crystal  space group  method  remark  result  measured
rhombohedral GaZn<sub>6</sub>CuBa<sub>2</sub>  R-3m  r2SCAN  -  energy above hull 48 meV/atom; cohesive energy 2.20 eV/atom; states at Fermi level 0.46 per eV per atom; unenhanced Sommerfeld coefficient 10.8 mJ/(mol K²); density 6.17 g/cm³  -
monoclinic Zr<sub>4</sub>Hf<sub>5</sub>Sc<sub>2</sub>  C2/m  r2SCAN  -  energy above hull 102 meV/atom; cohesive energy 5.61 eV/atom; states at Fermi level 1.48 per eV per atom; unenhanced Sommerfeld coefficient 38.4 mJ/(mol K²); density 8.83 g/cm³; formation energy with spin-orbit coupling 0.079 eV/atom  -
monoclinic Pt<sub>3</sub>PdZr<sub>4</sub>  Pm  r2SCAN  -  energy above hull 8 meV/atom; cohesive energy 6.55 eV/atom; states at Fermi level 0.65 per eV per atom; unenhanced Sommerfeld coefficient 12.16 mJ/(mol K²); density 11.49 g/cm³; formation energy with spin-orbit coupling -1.065 eV/atom  -
orthorhombic AuCu<sub>5</sub>Ce  Pnma  r2SCAN  -  energy above hull 0.0 meV/atom; cohesive energy 4.07 eV/atom; states at Fermi level 0.60 per eV per atom; unenhanced Sommerfeld coefficient 9.87 mJ/(mol K²); density 10.22 g/cm³; formation energy with spin-orbit coupling -0.242 eV/atom  -
SrIr2Ga5  Immm  r2SCAN  -  energy above hull 31 meV/atom; cohesive energy 4.33 eV/atom; states at Fermi level 0.42 per eV per atom; unenhanced Sommerfeld coefficient 7.84 mJ/(mol K²); density 9.06 g/cm³; formation energy with spin-orbit coupling -0.541 eV/atom  -
Au<sub>5</sub>Sn with Pt substituted for 6 of the 20 Au atoms and Zn for 1 of the 4 Sn atoms  -  r2SCAN  it fails the test of stability  volume change on forming from the elements -3.43 %; heat of formation -0.1005 eV/atom; energy above competing phases 0.1345 eV/atom  -
bulk PdSn  -  r2SCAN  -  volume change on forming from the elements -8.48 %; heat of formation -111.0 kJ/mol; energy above competing phases -14.6 kJ/mol; Young's modulus 109 GPa; bulk modulus 110 GPa; shear modulus 41 GPa  -
monoclinic NiFeSb<sub>6</sub>  C2/m  r2SCAN  -  energy above hull 0.0 meV/atom; cohesive energy 3.15 eV/atom; states at Fermi level 0.003 per eV per atom; unenhanced Sommerfeld coefficient 0.064 mJ/(mol K²); density 7.45 g/cm³; formation energy with spin-orbit coupling -0.073 eV/atom  Fe0.5Ni0.5Sb3 (alloy, skutterudite, Im-3): density = 7.47 g/cm³ (298 K, X-ray density)
melt-quenched amorphous Hf<sub>0.65</sub>Ba<sub>0.35</sub>O<sub>0.986</sub>N<sub>0.443</sub>  -  r²SCAN+rVV10  a learned potential made the glass  vibrational entropy at 300 K 2.99 k_B per atom; zero-point energy 58.8 meV/atom  -
triclinic BaO<sub>2</sub>F<sub>3</sub>  P-1  r²SCAN+rVV10  -  isochoric heat capacity (50 K) 40.8 J/(mol K); isochoric heat capacity (100 K) 84.0 J/(mol K); isochoric heat capacity (200 K) 119.4 J/(mol K); isochoric heat capacity (298 K) 130.2 J/(mol K); isochoric heat capacity (600 K) 141.0 J/(mol K); isochoric heat capacity (1000 K) 145.8 J/(mol K)  -
orthorhombic TbNaGeO<sub>4</sub>  Pnma  r2SCAN  -  vibrational entropy (50 K) 10.5 J/(mol K); vibrational entropy (100 K) 39.2 J/(mol K); vibrational entropy (200 K) 100.1 J/(mol K); vibrational entropy (298 K) 149.8 J/(mol K); vibrational entropy (600 K) 254.8 J/(mol K); vibrational entropy (1000 K) 340.2 J/(mol K)  -
rhombohedral RhPt<sub>3</sub>Te<sub>8</sub>  R-3m  r²SCAN+rVV10  -  energy above hull 46 meV/atom; cohesive energy 4.09 eV/atom; states at Fermi level 0.27 per eV per atom; unenhanced Sommerfeld coefficient 7.8 mJ/(mol K²); density 8.76 g/cm³; formation energy with spin-orbit coupling -0.395 eV/atom  -
tetragonal Al<sub>3</sub>Zn<sub>4</sub>CuY<sub>2</sub>  P-4m2  r2SCAN  -  energy above hull 71 meV/atom; cohesive energy 3.26 eV/atom; states at Fermi level 0.32 per eV per atom; unenhanced Sommerfeld coefficient 7.6 mJ/(mol K²); density 5.41 g/cm³  -
SrHfAs2  R3m  r²SCAN+rVV10  -  energy above hull 75 meV/atom; cohesive energy 4.95 eV/atom; states at Fermi level 0.13 per eV per atom; unenhanced Sommerfeld coefficient 1.20 mJ/(mol K²); density 7.01 g/cm³; formation energy with spin-orbit coupling -1.264 eV/atom  -
tetragonal Pd<sub>5</sub>NbSi  P4/mmm  PBEsol+DMFT  -  electronic heat capacity coefficient γ 17.381 mJ/(mol K²)  -
monoclinic MoGdSr<sub>2</sub>O<sub>6</sub>  P2<sub>1</sub>/c  r²SCAN+U  -  vibrational entropy (50 K) 19 J/(mol K); vibrational entropy (100 K) 69 J/(mol K); vibrational entropy (200 K) 166 J/(mol K); vibrational entropy (298 K) 242 J/(mol K); vibrational entropy (600 K) 399 J/(mol K); vibrational entropy (1000 K) 522 J/(mol K)  -